{"compound": "Nb₂W₅", "space_group": "R3̄m", "system": "-2% (112̄0) biaxial strain", "method": "PBEsol+DMFT", "Sommerfeld constant [mJ/(mol K²)]": 7.119}
{"compound": "Hf6ZrTiAs2", "space_group": "P4/mmm", "method": "PBEsol+DMFT", "Sommerfeld constant [mJ/(mol K²)]": 21.86}
{"compound": "Pd₃S", "space_group": "Cmcm", "method": "PBEsol+DMFT", "Sommerfeld constant [mJ/(mol K²)]": 2.032}
{"compound": "Co₅Cu", "space_group": "P6̄m2", "system": "(112̄0) facet, 3.7 Å slab", "method": "PBEsol+DMFT", "Sommerfeld constant [mJ/(mol K²)]": 234.84}